Calculated properties

When NbSnS4 (space group P-6m2) is calculated with optB88-vdW, the cell volume (Z = 1) is 127.9 Å³ and the volume per atom is 21.31 Å³. When Ce7Ni3 (space group P6_3mc) is calculated with revPBE+D3 (remark: it relaxed far from the starting structure), the volume of the unit cell (20 atoms) is 435.6 Å³ and the volume per atom is 21.78 Å³. When Al3P2N (space group I-4m2) is calculated with WC, the unit cell volume (12 atoms) is 197.9 Å³. We ran DFT-PBE on In2GaAl3P6 (space group Cm) and found that its conventional cell volume (24 atoms) is 541.1 Å³ and its volume per atom is 22.54 Å³.